DFT results

| Formula | Symmetry | Method | Colour CIELAB (L*) | Colour CIELAB (a*) | Colour CIELAB (b*) | Colour CIELAB (C*) |
|---|---|---|---|---|---|---|
| Y2ScNi | No. 62 | DFT-r2SCAN | 77 | 0.00 | -2 | 2 |